Simulation summary

Within DFT (r2SCAN), orthorhombic manganese oxide Mn2O3 (Ibca, #73) is found to have a net magnetic moment of 0.00 μB per formula unit.
monoclinic Ti2Zr2LaBa3N8 (Pm, #6) was studied in r2SCAN+rVV10, where its total spin moment equals 0.00 μB per formula unit.
orthorhombic Ti-Rh-Co-Cu compound TiRhCoCu (Pmmm, #47) was studied in DFT (LDA), where its total spin moment per formula unit equals 0.57 μB.
rhombohedral barium strontium oxide BaSrO2 (R-3m, #166) was studied in DFT (r2SCAN), where its total spin moment per formula unit equals 0.00 μB.
Ni3Fe (I4/mmm) was studied in PW91, where its magnetic moment per formula unit equals 4.61 μB.
KTmAgO2 (Pc) was studied in DFT (r2SCAN) (remark: 4f moments left out), where its total magnetic moment per formula unit equals 0.00 Bohr magnetons.
Ba3Mg2 (R-3) was studied in DFT (r2SCAN), where its net magnetic moment equals 0.16 μB per formula unit.
Within DFT (r2SCAN), YMn3Co2 (Cmmm) is found to have a magnetic moment of 4.59 μB/formula unit.
Within r2SCAN+rVV10, monoclinic K2SbAs (P2_1/c, #14) is found to have a magnetic moment per formula unit of 0.00 μB.
Within DFT (r2SCAN), Co9B2Ge4 (I-42m) is found to have a magnetic moment of 6.87 μB per formula unit.
L11 CuNi was studied in DFT (r2SCAN) (remark: doubtful), where its net moment per formula unit equals 0.27 μB.
Within PW91, NaCrO2 (C2/m) is found to have a magnetic moment of 0.00 μB per formula unit.